1. trigonal GaGeO₃ (P3̄1m), nitrogen substituting for oxygen (N_O), growth conditions most conducive to defect formation: r²SCAN with HSE06 band edges (remark: further charges may be stable) formation energy with Fermi level in mid gap 2.81 eV
2. Bi4In2S9 (P-3c1), interstitial S, in the growth that favours it most: r²SCAN+rVV10 with HSE06 band edges (remark: further charges may be stable) formation energy with Fermi level in mid gap 0.54 eV
3. RbBaScSi3O9 (P21/c), interstitial H, in the growth that favours it most: r²SCAN with HSE06 band edges formation energy with Fermi level in mid gap 1.27 eV
4. monoclinic YCuSe₂ (C2/m), fluorine substituting for selenium (F_Se), most favourable growth environment for this defect, position 4i, (x, y, z) = (0.38, 0, 0.71): r²SCAN with HSE06 band edges formation energy with Fermi level in mid gap 1.66 eV
5. KH3Se2O8 (P21/c), Ba on K's site, in equilibrium with the phases into which the crystal would decompose: r²SCAN with HSE06 band edges (remark: further charges may be stable) formation energy with Fermi level in mid gap 0.90 eV
6. orthorhombic Ga₂S₃ (Imm2), chromium substituting for gallium (Cr_Ga), growth conditions most conducive to defect formation: r²SCAN with HSE06 band edges formation energy with Fermi level in mid gap 1.43 eV
7. layered perovskite Sr₂TiO₄, strontium monovacancy (V_Sr), growth conditions most conducive to defect formation: r²SCAN with HSE06 band edges formation energy with Fermi level in mid gap 2.03 eV
8. orthorhombic CuP₂Se (Pbca), fluorine substituting for selenium (F_Se), growth conditions most conducive to defect formation: r²SCAN+rVV10 with HSE06 band edges formation energy with Fermi level in mid gap 1.62 eV
9. orthorhombic BeSeO₃·H₂O (P2₁2₁2₁), magnesium substituting for beryllium (Mg_Be), growth conditions most conducive to defect formation: r²SCAN with HSE06 band edges (remark: further charges may be stable) formation energy with Fermi level in mid gap 0.71 eV
10. rhombohedral Cs₂LiScCl₆ (R3̄m), lithium-on-scandium antisite defect (Li_Sc), Wyckoff position 3a at (0, 0, 0), chemical potentials most favourable to the defect: r²SCAN+rVV10 with HSE06 band edges (remark: further charges may be stable) formation energy with Fermi level in mid gap 0.60 eV
11. tetragonal Ba₃Hf₂O₇ (I4/mmm), oxygen self-interstitial (Oᵢ), growth conditions most conducive to defect formation: r²SCAN with HSE06 band edges formation energy with Fermi level in mid gap 1.43 eV
12. Si2ON2 (Cmc21), B on N's site, in the growth that favours it most: r²SCAN with HSE06 band edges (remark: further charges may be stable) formation energy with Fermi level in mid gap 3.50 eV
13. orthorhombic HgBeSe₂ (Pna2₁), beryllium monovacancy (V_Be), growth conditions most conducive to defect formation: r²SCAN with HSE06 band edges formation energy with Fermi level in mid gap 0.76 eV
14. MgZnSe2 (P-4m2), interstitial H, in the growth that favours it most: r²SCAN+rVV10 with HSE06 band edges formation energy with Fermi level in mid gap 1.90 eV
15. brannerite-type ZnV2O6 (C2/m), Al on Zn's site, in the growth that favours it most: r²SCAN with HSE06 band edges (remark: further charges may be stable) formation energy with Fermi level in mid gap -0.18 eV
16. tetragonal Sr₂MgMoO₆, molybdenum-on-magnesium antisite defect (Mo_Mg), growth conditions most conducive to defect formation: r²SCAN with HSE06 band edges (remark: further charges may be stable) formation energy with Fermi level in mid gap -5.58 eV
17. monoclinic K₂Ag₄S₃ (C2/m), fluorine substituting for sulfur (F_S), most favourable growth environment for this defect, position 4i, (x, y, z) = (0.35, 0, 0.46): r²SCAN with HSE06 band edges (remark: further charges may be stable) formation energy with Fermi level in mid gap 1.20 eV
18. triclinic Ga₂₇As₂₆N (P1), oxygen substituting for nitrogen (O_N), growth conditions most conducive to defect formation: r²SCAN with HSE06 band edges formation energy with Fermi level in mid gap 0.69 eV
19. orthorhombic Rb₂Li₁₄Pb₃O₁₄ (Immm), lead-on-lithium antisite defect (Pb_Li), 16o position (0.23, 0.34, 0.13), in the growth limit where the defect forms most readily: r²SCAN with HSE06 band edges (remark: further charges may be stable) formation energy with Fermi level in mid gap 1.81 eV
20. monoclinic V₂O₃(SeO₄)₂ (C2/c), oxygen monovacancy (v_O), at (0.15, 0.12, 0.91), Wyckoff 8f, μ_i from equilibrium with the crystal's decomposition phases: r²SCAN with HSE06 band edges (remark: further charges may be stable) formation energy with Fermi level in mid gap 0.78 eV
21. cubic Cd₃BeS₄ (P4̄3m), nickel substituting for cadmium (Ni_Cd), growth conditions most conducive to defect formation: r²SCAN with HSE06 band edges formation energy with Fermi level in mid gap 0.44 eV
22. monoclinic BiSb₇Te₁₂ (C2/m), tellurium-on-antimony antisite defect (Te_Sb), most favourable growth environment for this defect, position 4i, (x, y, z) = (0.39, 0, 0.19): r²SCAN+rVV10 with HSE06 band edges (remark: further charges may be stable) formation energy with Fermi level in mid gap 0.67 eV
23. rhombohedral Bi₆TeO₁₂ (R3̄), nitrogen substituting for oxygen (N_O), 18f site at (0.04, 0.17, 0.88), most favorable growth conditions for the defect: r²SCAN+rVV10 with HSE06 band edges formation energy with Fermi level in mid gap 3.16 eV
24. tetragonal ordered Mg₀.₅Cd₀.₅Te (P4̄m2), praseodymium substituting for cadmium (Pr_Cd), growth conditions most conducive to defect formation: r²SCAN+rVV10 with HSE06 band edges (remark: further charges may be stable) formation energy with Fermi level in mid gap 1.22 eV
25. olivine Mg₂GeO₄, aluminum substituting for magnesium (Al_Mg), Wyckoff position 4c at (0.22, 0.25, 0.49), growth conditions giving the defect its lowest formation energy: r²SCAN with HSE06 band edges (remark: further charges may be stable) formation energy with Fermi level in mid gap -0.08 eV
26. stannite Cu2CdGeSe4 (I-42m), Cu on Cd's site, in the growth that favours it most: r²SCAN with HSE06 band edges formation energy with Fermi level in mid gap 0.32 eV
27. monoclinic NaY(PO₄)F (C2/m), chlorine substituting for oxygen (Cl_O), most favourable growth environment for this defect, position 4i, (x, y, z) = (0.24, 0, 0.99): r²SCAN with HSE06 band edges formation energy with Fermi level in mid gap 2.66 eV
28. CdZn4Se4S (Imm2), In on Cd's site, in the growth that favours it most: r²SCAN with HSE06 band edges (remark: further charges may be stable) formation energy with Fermi level in mid gap -0.08 eV
29. 15R-SiC (R3m), interstitial H, in the growth that favours it most: r²SCAN with HSE06 band edges formation energy with Fermi level in mid gap 2.75 eV
30. trigonal SrMg₂As₂ (P3̄m1), oxygen substituting for arsenic (O_As), growth conditions most conducive to defect formation: r²SCAN+rVV10 with HSE06 band edges formation energy with Fermi level in mid gap 1.87 eV
31. monoclinic Cu₂CdSiSe₂S₂ (C2), phosphorus substituting for silicon (P_Si), growth conditions most conducive to defect formation: r²SCAN with HSE06 band edges formation energy with Fermi level in mid gap 2.01 eV
32. Mg2Pt3O8 (C2/m), interstitial Pt, in equilibrium with the phases into which the crystal would decompose: r²SCAN with HSE06 band edges (remark: further charges may be stable) formation energy with Fermi level in mid gap 5.59 eV